First-principles data

When SbPS4 in C2 is calculated with r²SCAN+D4, the mass per unit volume is 3.21 g/cm³ and the formation energy with respect to competing phases is 69 meV atom⁻¹.

When AgNiF3 in Cmcm is calculated with r²SCAN+U, the mass per unit volume is 6.15 g/cm³.

When LiTaO2 in P63/mmc is calculated with r2SCAN, the mass per unit volume is 9.42 g/cm³, the formation energy with respect to competing phases is 56 meV atom⁻¹ and the cohesive energy (E_coh) is 6.33 eV per atom.

We ran r²SCAN+rVV10 on Cs2TiSb2S6 in P-3 and found that its mass per unit volume is 3.94 g/cm³, its formation energy with respect to competing phases is 19 meV atom⁻¹ and its cohesive energy (E_coh) is 3.82 eV per atom.

We ran r2SCAN on Y2Pd4P3 in I-4m2 and found that its mass per unit volume is 7.30 g/cm³, its cohesive energy (E_coh) is 4.98 eV per atom and its total DOS at the Fermi energy is 0.20 per eV per atom.

We ran r2SCAN on double perovskite barium manganese tungstate and found that its mass per unit volume is 7.32 g/cm³, its formation energy with respect to competing phases is -53 meV atom⁻¹ and its cohesive energy (E_coh) is 6.03 eV per atom.

We ran PBE on BaSb in Pnma and found that its mass per unit volume is 5.34 g/cm³, its formation energy with respect to competing phases is 149 meV atom⁻¹, its cohesive energy (E_coh) is 3.15 eV per atom and its total DOS at the Fermi energy is 1.33 per eV per atom.

When cesium tetrahydroaluminate in I41/amd is calculated with r²SCAN+rVV10, the mass per unit volume is 2.48 g/cm³, the formation energy with respect to competing phases is -10 meV atom⁻¹ and the cohesive energy (E_coh) is 2.62 eV per atom.

When Al2PN in R3m is calculated with PBEsol, the mass per unit volume is 2.743 g/cm³, the mean NN distance is 2.049 Å, the lattice parameter a is 3.452 Å, the lattice parameter c is 34.84 Å and the average distance from the N site to its 4 nearest neighbors is 2.020 Å.

We ran r²SCAN+rVV10 on ScCu2Si2 in I4/mmm and found that its mass per unit volume is 5.27 g/cm³, its formation energy with respect to competing phases is -35 meV atom⁻¹, its cohesive energy (E_coh) is 4.96 eV per atom and its total DOS at the Fermi energy is 0.20 per eV per atom.

When CaTiN2 in P4/nmm is calculated with r2SCAN, the mass per unit volume is 3.58 g/cm³, the formation energy with respect to competing phases is -91 meV atom⁻¹ and the cohesive energy (E_coh) is 5.72 eV per atom.

When Na11Li2Bi in P4/mmm is calculated with r2SCAN, the mass per unit volume is 1.66 g/cm³, the formation energy with respect to competing phases is 91 meV atom⁻¹, the cohesive energy (E_coh) is 1.32 eV per atom and the total DOS at the Fermi energy is 0.45 per eV per atom.

When Gd3Al11 in Immm is calculated with r2SCAN, the mass per unit volume is 4.69 g/cm³, the formation energy with respect to competing phases is 24 meV atom⁻¹, the cohesive energy (E_coh) is 4.05 eV per atom and the total DOS at the Fermi energy is 0.31 per eV per atom.

When Pd4AgInSi in P4/mmm is calculated with r2SCAN, the mass per unit volume is 10.04 g/cm³, the formation energy with respect to competing phases is 6 meV atom⁻¹, the cohesive energy (E_coh) is 4.30 eV per atom and the total DOS at the Fermi energy is 0.18 per eV per atom.

We ran r2SCAN on RbKYNbO5 in P4/nmm and found that its mass per unit volume is 4.38 g/cm³ and its cohesive energy (E_coh) is 5.79 eV per atom.

When Cs3TaS4 in Cmc21 is calculated with PBE, the mass per unit volume is 3.79 g/cm³ and the cohesive energy (E_coh) is 4.12 eV per atom.

We ran LDA on titanium trihydride in Pm-3n and found that its mass per unit volume is 3.90 g/cm³ and its total DOS at the Fermi energy is 0.30 per eV per atom.

When CsAlSiO4 in F-43m is calculated with r2SCAN, the mass per unit volume is 3.57 g/cm³, the formation energy with respect to competing phases is 48 meV atom⁻¹ and the cohesive energy (E_coh) is 5.89 eV per atom.

When tritin tetraoxide in Pccn is calculated with r2SCAN, the mass per unit volume is 5.63 g/cm³, the formation energy with respect to competing phases is 24 meV atom⁻¹ and the cohesive energy (E_coh) is 4.60 eV per atom.

When spinel magnesium cobaltite is calculated with r²SCAN+U, the mass per unit volume is 5.18 g/cm³ and the formation energy with respect to competing phases is -21 meV atom⁻¹.

We ran r²SCAN+U on K3NaNi2O8 in P-3m1 and found that its mass per unit volume is 2.98 g/cm³ and its formation energy with respect to competing phases is 369 meV atom⁻¹.

We ran r2SCAN on Rb3LuGe3O9 in C2 and found that its mass per unit volume is 4.57 g/cm³, its formation energy with respect to competing phases is 1 meV atom⁻¹ and its cohesive energy (E_coh) is 4.96 eV per atom.

When Sr3Al2P4 in C2/c is calculated with PBE, the mass per unit volume is 3.24 g/cm³, the formation energy with respect to competing phases is -44 meV atom⁻¹ and the cohesive energy (E_coh) is 3.87 eV per atom.

We ran r²SCAN+rVV10 on Cs3W2Br9 in R3m and found that its mass per unit volume is 5.42 g/cm³ and its cohesive energy (E_coh) is 3.54 eV per atom.